1. tetragonal Mn4Nb5P4 (I4/m): r2SCAN nearest neighbours (Mn–P) 2.30 Å, nearest neighbours (Nb–P) 2.58 Å
2. orthorhombic Al3MnV12 (Pmmm): r2SCAN nearest neighbours (V–V) 2.29 Å, nearest neighbours (V–Mn) 2.60 Å, nearest neighbours (V–Al) 2.66 Å
3. Ti2VNi2Al5 (P4/mbm): r2SCAN nearest neighbours (Ni–Al) 2.41 Å, nearest neighbours (Ti–Ni) 2.50 Å, nearest neighbours (V–Al) 2.70 Å
4. Hf2Zn2Ga (Cmmm): r2SCAN nearest neighbours (Zn–Zn) 2.47 Å, nearest neighbours (Zn–Ga) 2.62 Å, nearest neighbours (Hf–Zn) 2.83 Å
5. tau-boride B6Co21U2: r2SCAN nearest neighbours (Co–B) 2.09 Å, nearest neighbours (Co–Co) 2.40 Å, nearest neighbours (U–Co) 2.43 Å
6. monoclinic Eu2Nb2O7 (C2/m): r2SCAN nearest neighbours (Nb–O) 1.85 Å, nearest neighbours (Eu–O) 2.38 Å
7. cubic H15Pa4 (I-43d): r2SCAN nearest neighbours (H–H) 2.14 Å, nearest neighbours (Pa–H) 2.22 Å
8. monoclinic Cu2MnPd8 (C2/m): r2SCAN nearest neighbours (Pd–Cu) 2.64 Å, nearest neighbours (Pd–Pd) 2.69 Å, nearest neighbours (Mn–Pd) 2.71 Å
9. trigonal Ag2SrTe2 (P-3m1): r2SCAN+rVV10 nearest neighbours (Ag–Te) 2.86 Å, nearest neighbours (Sr–Te) 3.29 Å
10. rhombohedral AmO3Ra (R-3c): r2SCAN nearest neighbours (Am–O) 2.22 Å, nearest neighbours (Ra–O) 2.91 Å
11. NaMgInBr6 (P-31c): r2SCAN+rVV10 nearest neighbours (Mg–Br) 2.67 Å, nearest neighbours (In–Br) 2.69 Å, nearest neighbours (Na–Br) 2.95 Å
12. tetragonal HfIr2Mn (P4/mmm): r2SCAN nearest neighbours (Hf–Ir) 2.75 Å, nearest neighbours (Mn–Ir) 2.75 Å
13. monoclinic Bi2NpSe6Tl3 (C2/m): r2SCAN+rVV10 nearest neighbours (Np–Se) 2.94 Å, nearest neighbours (Bi–Se) 2.95 Å, nearest neighbours (Tl–Se) 3.26 Å
14. RbLuZnSe3 (Cmcm): r2SCAN+rVV10 nearest neighbours (Zn–Se) 2.42 Å, nearest neighbours (Lu–Se) 2.81 Å, nearest neighbours (Rb–Se) 3.43 Å
15. orthorhombic Ba2O8V3Y (Pmmm): r2SCAN+U nearest neighbours (V–O) 1.83 Å, nearest neighbours (Y–O) 2.40 Å, nearest neighbours (Ba–O) 2.73 Å
16. trigonal Br2H2O2SrYb (P3m1): r2SCAN nearest neighbours (O–H) 0.97 Å, nearest neighbours (Yb–O) 2.41 Å, nearest neighbours (Sr–O) 2.45 Å, nearest neighbours (H–Br) 2.82 Å
17. tetragonal Br7Ca2Cs3 (I4/mmm): r2SCAN+rVV10 nearest neighbours (Ca–Br) 2.82 Å, nearest neighbours (Cs–Br) 3.55 Å
18. hexagonal Ni7Sc (P-6m2): r2SCAN nearest neighbours (Ni–Ni) 2.38 Å, nearest neighbours (Sc–Ni) 2.54 Å
19. tetragonal Fe9LaSi4 (I4/mcm): r2SCAN nearest neighbours (Fe–Fe) 2.42 Å, nearest neighbours (Fe–Si) 2.45 Å, nearest neighbours (La–Si) 3.33 Å
20. Ba2GdCmO6 (Fm-3m): r2SCAN nearest neighbours (Cm–O) 2.14 Å, nearest neighbours (Gd–O) 2.23 Å, nearest neighbours (Ba–O) 3.10 Å
21. AuGeTe (P21/c): r2SCAN+rVV10 nearest neighbours (Au–Ge) 2.52 Å, nearest neighbours (Ge–Te) 2.75 Å
22. rhombohedral CuMnS2 (R3m): r2SCAN nearest neighbours (Cu–S) 2.26 Å, nearest neighbours (Mn–S) 2.32 Å
23. triclinic C4H6N4O4 (P-1): r2SCAN+rVV10 nearest neighbours (H–N) 1.01 Å, nearest neighbours (C–H) 1.08 Å, nearest neighbours (C–O) 1.22 Å, nearest neighbours (O–N) 1.25 Å, nearest neighbours (C–N) 1.32 Å
24. Li5NpN4 (Immm): r2SCAN nearest neighbours (Li–N) 1.97 Å, nearest neighbours (Np–N) 2.01 Å